When GdCdSbO in P4/nmm, no. 129 is calculated with DFT (r2SCAN), the convex hull distance ΔE_hull is 53 meV/atom, the cohesive energy per atom is 4.40 eV atom⁻¹, the crystal density is 7.84 g/cc and the energy of formation including the spin-orbit interaction is -1.783 eV atom⁻¹.
When VMoFe2 in P4/mmm, no. 123 is calculated with DFT (r2SCAN), the ε′(633 nm) is -2.9 and the imaginary dielectric function ε2(633 nm) is 22.